Computed values

Crystal, Space group, System, Functional, Result, experimental value
Li5Ir2Sn intermetallic, Pn-3m, -, DFT (r2SCAN), calculated energy gap 0.00 eV, -
WTiSi2, Pmm2, +2% biaxial strain in the (001) plane, DFT (r2SCAN), a 3.128 angstrom; lattice constant b 4.092 angstrom; unit-cell edge length c 4.635 angstrom; volumetric mass density 8.058 g/cm^3; mean distance to the closest neighbouring atom 2.630 angstrom; minimum distance from Ti to its nearest neighbors 2.650 angstrom, -
magnesium tantalum nitride Mg2TaN3, Imm2, -, hybrid DFT (HSE06), calculated smallest direct gap 2.64 eV, -
ErRuSn, Imm2, -, DFT (PBE), volumetric mass density 10.29 g/cm^3; E_compound − E_competing phases -31 meV atom⁻¹; density of states at the Fermi energy 0.71 per eV per atom, -
molybdenum nitride MoN, Pm-3m, -, DFT (r2SCAN), bulk elastic modulus 334 GPa, "MoN (δ, hexagonal): bulk modulus 345 GPa"
CsRbSnClF3, Pnma, -, r2SCAN+rVV10, formation energy from the elements -2.58 eV atom⁻¹, -
PbSiTeO6, P312, -, r2SCAN+rVV10, total magnetic moment per atom 0.00 μ_B/atom, -
calcium magnesium sulfide CaMg3S4, Pmn2_1, -, r2SCANh, calculated smallest direct gap 4.49 eV; volumetric mass density 2.05 g/cm^3; E_compound − E_competing phases 101 meV atom⁻¹, -